Simulation summary

With r2SCAN meta-GGA, we obtain for Mg$_{3}$Rh$_{4}$Al (space group Im-3m) a cell volume V (16 atoms) of 227.7 Å³ and a volume per atom of 14.23 Å³.
Calculations on CoAsO$_{4}$ (space group P2/m) with rev-vdW-DF2 yield a unit cell volume (6 atoms) of 63.39 Å³ and a volume per atom of 10.56 Å³.
With MS2, we obtain for ScAlP2 (space group P3m1) a unit cell volume (Z = 1) of 93.42 Å³.
Calculations on strontium hexafluorosilicate (space group R-3m) with r2SCAN+rVV10 yield a cell volume V (hexagonal axes, Z = 3) of 274.3 Å³.
Calculations on Ba$_{2}$Ni$_{2}$O$_{5}$ (space group R32) with r2SCAN+U yield a unit cell volume (hexagonal axes) of 501.7 Å³, a number of atoms in the cell of 27 and a volume per atom of 18.58 Å³.
Calculations on strontium dialuminate (space group C2/c) with r2SCAN meta-GGA yield a conventional cell volume of 628.3 Å³, a number of formula units Z of 4 and a volume per atom of 13.09 Å³.
With PET-OMAD-S (machine-learned potential), we obtain for ScZr$_{2}$Zn (space group I-4m2) a unit cell volume of 158.4 Å³ and a number of formula units Z of 2.
With r2SCAN meta-GGA, we obtain for Y4Mg3Au (space group P4/mmm) a unit cell volume (Z = 1) of 210.8 Å³.